{"compound": "(NH4)2CrCl5·H2O", "space_group": "Pnma", "method": "r2SCAN+U+rVV10", "Vzz at the N nucleus [×10²¹ V/m²]": 0.32, "quadrupole asymmetry parameter for nitrogen": 0.92, "absolute value of eQV_zz/h at the nitrogen nucleus [MHz]": 0.160, "highest nuclear quadrupole resonance frequency of nitrogen [MHz]": 0.157, "Vzz at the Cr nucleus [×10²¹ V/m²]": 2.18, "quadrupole asymmetry parameter for chromium": 0.54}
{"compound": "SrNiPdSb2", "space_group": "P4/nmm", "method": "r2SCAN", "Vzz at the Sr nucleus [×10²¹ V/m²]": 1.61, "quadrupole asymmetry parameter for strontium": 0.00, "absolute value of eQV_zz/h at the strontium nucleus [MHz]": 11.9, "highest nuclear quadrupole resonance frequency of strontium [MHz]": 1.98, "Vzz at the Ni nucleus [×10²¹ V/m²]": -0.97, "quadrupole asymmetry parameter for nickel": 0.00}
{"compound": "ScZr2", "space_group": "Cmcm", "method": "r2SCAN", "Vzz at the Sc nucleus [×10²¹ V/m²]": 2.37, "quadrupole asymmetry parameter for scandium": 0.07, "absolute value of eQV_zz/h at the scandium nucleus [MHz]": 12.6, "highest nuclear quadrupole resonance frequency of scandium [MHz]": 2.70, "Vzz at the Zr nucleus [×10²¹ V/m²]": 5.05, "quadrupole asymmetry parameter for zirconium": 0.31}
{"compound": "Sc4GaTeSe2", "space_group": "P2/m", "method": "r2SCAN", "Vzz at the Ga nucleus [×10²¹ V/m²]": 2.75, "quadrupole asymmetry parameter for gallium": 0.57, "absolute value of eQV_zz/h at the gallium nucleus [MHz]": 11.4, "highest nuclear quadrupole resonance frequency of gallium [MHz]": 5.98, "Vzz at the Te nucleus [×10²¹ V/m²]": 3.42, "quadrupole asymmetry parameter for tellurium": 0.47}
{"compound": "ScZrCu2Sn2", "space_group": "P3m1", "method": "r2SCAN", "Vzz at the Sc nucleus [×10²¹ V/m²]": -2.27, "quadrupole asymmetry parameter for scandium": 0.00, "absolute value of eQV_zz/h at the scandium nucleus [MHz]": 12.1, "highest nuclear quadrupole resonance frequency of scandium [MHz]": 2.59, "Vzz at the Zr nucleus [×10²¹ V/m²]": -5.57, "quadrupole asymmetry parameter for zirconium": 0.00}
{"compound": "Ca8Pd3Ag2", "space_group": "Cmmm", "method": "r2SCAN", "Vzz at the Ag nucleus [×10²¹ V/m²]": -2.89, "quadrupole asymmetry parameter for silver": 0.01}
{"compound": "Cs4SrCa3Br12", "space_group": "Im-3m", "method": "r2SCAN+rVV10", "Vzz at the Cs nucleus [×10²¹ V/m²]": 0.74, "quadrupole asymmetry parameter for cesium": 0.00, "absolute value of eQV_zz/h at the cesium nucleus [MHz]": 0.061, "highest nuclear quadrupole resonance frequency of cesium [MHz]": 0.013, "Vzz at the Sr nucleus [×10²¹ V/m²]": 0.00, "Vzz at the Ca nucleus [×10²¹ V/m²]": -0.85}
{"compound": "BaLaCoO4", "space_group": "Cm", "method": "r2SCAN+U", "Vzz at the Ba nucleus [×10²¹ V/m²]": -1.37, "quadrupole asymmetry parameter for barium": 0.62, "absolute value of eQV_zz/h at the barium nucleus [MHz]": 7.81, "highest nuclear quadrupole resonance frequency of barium [MHz]": 4.15, "Vzz at the La nucleus [×10²¹ V/m²]": -10.6, "quadrupole asymmetry parameter for lanthanum": 0.09}
{"compound": "AgBiNiTe3", "space_group": "Pnma", "method": "r2SCAN+rVV10", "Vzz at the Ag nucleus [×10²¹ V/m²]": 6.88, "quadrupole asymmetry parameter for silver": 0.05, "Vzz at the Bi nucleus [×10²¹ V/m²]": 13.6, "quadrupole asymmetry parameter for bismuth": 0.86, "absolute value of eQV_zz/h at the bismuth nucleus [MHz]": 138, "highest nuclear quadrupole resonance frequency of bismuth [MHz]": 21.6}
{"compound": "TiRh4Al3", "space_group": "P4/mmm", "method": "r2SCAN", "Vzz at the Ti nucleus [×10²¹ V/m²]": 0.43, "quadrupole asymmetry parameter for titanium": 0.00, "absolute value of eQV_zz/h at the titanium nucleus [MHz]": 2.58, "highest nuclear quadrupole resonance frequency of titanium [MHz]": 0.553, "Vzz at the Rh nucleus [×10²¹ V/m²]": 3.06, "quadrupole asymmetry parameter for rhodium": 0.33}
{"compound": "Ca3Mg2In9", "space_group": "Immm", "method": "r2SCAN", "Vzz at the Mg nucleus [×10²¹ V/m²]": 0.28, "quadrupole asymmetry parameter for magnesium": 0.34, "absolute value of eQV_zz/h at the magnesium nucleus [MHz]": 1.33, "highest nuclear quadrupole resonance frequency of magnesium [MHz]": 0.391}
{"compound": "ScNi9In2", "space_group": "R-3m", "method": "r2SCAN", "Vzz at the Sc nucleus [×10²¹ V/m²]": 3.51, "quadrupole asymmetry parameter for scandium": 0.00, "absolute value of eQV_zz/h at the scandium nucleus [MHz]": 18.7, "highest nuclear quadrupole resonance frequency of scandium [MHz]": 4.00, "Vzz at the In nucleus [×10²¹ V/m²]": 2.52, "quadrupole asymmetry parameter for indium": 0.00}
{"compound": "Sn2NbCl8", "space_group": "C2/m", "method": "r2SCAN+rVV10", "Vzz at the Sn nucleus [×10²¹ V/m²]": -8.24, "quadrupole asymmetry parameter for tin": 0.32, "Vzz at the Nb nucleus [×10²¹ V/m²]": 6.27, "quadrupole asymmetry parameter for niobium": 0.34, "absolute value of eQV_zz/h at the niobium nucleus [MHz]": 48.5, "highest nuclear quadrupole resonance frequency of niobium [MHz]": 8.01}
{"compound": "Ag3AuS2", "space_group": "I4132", "method": "r2SCAN", "Vzz at the Ag nucleus [×10²¹ V/m²]": -5.03, "quadrupole asymmetry parameter for silver": 0.24, "Vzz at the S nucleus [×10²¹ V/m²]": 2.39, "quadrupole asymmetry parameter for sulfur": 0.00, "absolute value of eQV_zz/h at the sulfur nucleus [MHz]": 4.02, "highest nuclear quadrupole resonance frequency of sulfur [MHz]": 2.01}
{"compound": "Sr2CaPt4Zn3", "space_group": "P-4m2", "method": "r2SCAN", "Vzz at the Sr nucleus [×10²¹ V/m²]": -1.22, "quadrupole asymmetry parameter for strontium": 0.66, "absolute value of eQV_zz/h at the strontium nucleus [MHz]": 8.99, "highest nuclear quadrupole resonance frequency of strontium [MHz]": 1.44, "Vzz at the Ca nucleus [×10²¹ V/m²]": 1.93, "quadrupole asymmetry parameter for calcium": 0.00}
{"compound": "Y4AuBiSe2", "space_group": "P2/m", "method": "r2SCAN+rVV10", "Vzz at the Bi nucleus [×10²¹ V/m²]": 10.3, "absolute value of eQV_zz/h at the bismuth nucleus [MHz]": 105, "highest nuclear quadrupole resonance frequency of bismuth [MHz]": 17.3}
{"compound": "C4H14Cl2N2S2Te", "space_group": "P-1", "method": "r2SCAN+rVV10", "Vzz at the Te nucleus [×10²¹ V/m²]": -112, "quadrupole asymmetry parameter for tellurium": 0.29}
{"compound": "Sr3Ca2Si2N6", "space_group": "C2/c", "method": "r2SCAN", "Vzz at the Ca nucleus [×10²¹ V/m²]": 5.39, "quadrupole asymmetry parameter for calcium": 0.34, "absolute value of eQV_zz/h at the calcium nucleus [MHz]": 5.32, "highest nuclear quadrupole resonance frequency of calcium [MHz]": 1.13, "Vzz at the Si nucleus [×10²¹ V/m²]": 3.08, "quadrupole asymmetry parameter for silicon": 0.69}
{"compound": "Ba2MgMo4(P2O7)4", "space_group": "P1", "method": "r2SCAN+U", "Vzz at the Mg nucleus [×10²¹ V/m²]": 1.30, "quadrupole asymmetry parameter for magnesium": 0.64, "absolute value of eQV_zz/h at the magnesium nucleus [MHz]": 6.23, "highest nuclear quadrupole resonance frequency of magnesium [MHz]": 1.75}
{"compound": "La2Ag3Au4", "space_group": "Fmmm", "method": "r2SCAN", "Vzz at the La nucleus [×10²¹ V/m²]": 5.26, "absolute value of eQV_zz/h at the lanthanum nucleus [MHz]": 26.2, "highest nuclear quadrupole resonance frequency of lanthanum [MHz]": 5.61}
{"compound": "Ti5Ta2Nb", "space_group": "Fmm2", "method": "r2SCAN", "Vzz at the Ta nucleus [×10²¹ V/m²]": 14.2, "quadrupole asymmetry parameter for tantalum": 0.59, "absolute value of eQV_zz/h at the tantalum nucleus [MHz]": 1086, "highest nuclear quadrupole resonance frequency of tantalum [MHz]": 224, "Vzz at the Nb nucleus [×10²¹ V/m²]": -5.18, "quadrupole asymmetry parameter for niobium": 0.95}
{"compound": "Mg4Ag2Zn2Ga", "space_group": "P-1", "method": "r2SCAN", "Vzz at the Ag nucleus [×10²¹ V/m²]": 1.82, "quadrupole asymmetry parameter for silver": 0.24, "Vzz at the Zn nucleus [×10²¹ V/m²]": -3.30, "quadrupole asymmetry parameter for zinc": 0.87, "absolute value of eQV_zz/h at the zinc nucleus [MHz]": 9.74, "highest nuclear quadrupole resonance frequency of zinc [MHz]": 2.63}
{"compound": "CdInO(AsO4)", "space_group": "C2/c", "method": "r2SCAN", "Vzz at the Cd nucleus [×10²¹ V/m²]": -19.9, "quadrupole asymmetry parameter for cadmium": 0.68, "Vzz at the In nucleus [×10²¹ V/m²]": -22.7, "quadrupole asymmetry parameter for indium": 0.12, "absolute value of eQV_zz/h at the indium nucleus [MHz]": 424, "highest nuclear quadrupole resonance frequency of indium [MHz]": 70.6}
{"compound": "Ti3V4Mo2", "space_group": "C2/m", "method": "r2SCAN", "Vzz at the Mo nucleus [×10²¹ V/m²]": -2.54, "quadrupole asymmetry parameter for molybdenum": 0.91, "absolute value of eQV_zz/h at the molybdenum nucleus [MHz]": 1.35, "highest nuclear quadrupole resonance frequency of molybdenum [MHz]": 0.362}